DFT results

When orthorhombic LaZn2In in Pmma, no. 51 is calculated with PBEsol, the DOS within ~0.2 eV of E_F is 0.370 states/eV per atom and the total-energy difference E − E_Cmcm is 31.03 meV per atom.
When tetragonal MgAl2Te4 in I-4, no. 82 (temperature: 300) is calculated with PBEsol, the maximum directional κ_lat at room temperature from the phonon BTE with PBEsol force constants is 3.96 W/m-K, the PBEsol-BTE mean phonon thermal conductivity at room temperature neglecting phonon-isotope scattering is 3.42 W/m-K, the τ_4ph⁻¹/τ_tot⁻¹ of heat-carrying modes (300 K, BTE, PBEsol) is 10.1 %, the mean free path at which the normalised cumulative κ_ph reaches 0.5 at room temperature in PBEsol BTE calculations is 52.5 nm, the phonon thermal conductivity in the a direction at room temperature from the BTE with PBEsol force constants is 3.04 W/m-K and the κ_ph,b (300 K, PBEsol BTE) is 3.04 W/m-K.
When tetragonal GeH2 in P4_32_12, no. 96 is calculated with LDA, the V/N is 11.2 Å3/atom.
We ran r2SCAN on tetragonal Zn4GaAl4 in I4/mmm, no. 139 and found that its ε_2 at 0.5 eV excluding the intraband (Drude) term is 134, its ε_2 at 0.75 eV excluding the intraband (Drude) term is 43, its ε_2 at 1 eV excluding the intraband (Drude) term is 21, its ε_2 at 1.25 eV excluding the intraband (Drude) term is 13, its ε_2 at 1.5 eV excluding the intraband (Drude) term is 11 and its ε_2 at 2 eV excluding the intraband (Drude) term is 39.
When the interface between a-AlBO3 and GaN is calculated with r²SCAN with hybrid band edges (remark: a learned potential made the glass; this method failed a lab check: barrier for electrons), the conduction band offset (AlBO3 minus GaN) is 3.59 eV.
We ran r²SCAN+U on monoclinic Ba4YU3O12 in C2/m, no. 12 and found that its formation energy per atom is -3.50 eV atom⁻¹.
We ran r2SCAN on Si3As4 in I-42m and found that its r2SCAN electronic dielectric constant is 12.97.
When tetragonal Sr4HgTl3 in I4/mmm, no. 139 is calculated with r2SCAN, the real part ε_1 of the complex permittivity for 633 nm light is -10 and the imaginary part of the dielectric constant at a wavelength of 633 nm is 6.9.
We ran r2SCAN on cubic CsRe(CN)3 in Fm-3m, no. 225 and found that its DOS at the Fermi level is 0.19 per eV per atom.
We ran r²SCAN+rVV10 on Pnnm RuAs2(010) on I-42d CuInS2(101), fit 2 and found that its separation work is 1.05 J/m2, its shortest interatomic distance across the interface is 2.23 Å and its interfacial dipole is -0.243 eV.
When a neutral Ti vacancy (site 1 of 3) in Ti5TaAl2C4 in P-3m1 (48-atom cell) is calculated with r²SCAN+SOC, the DOS within ~0.4 eV of E_F is 0.358 states/eV per atom.
When the (101) surface plane of tetragonal LaCo2Ge2 in I4/mmm, no. 139 (outermost layer a half layer of La, subsurface Co) is calculated with r2SCAN, the half the trace of the surface stress tensor (tensile positive) is 0.4 N/m.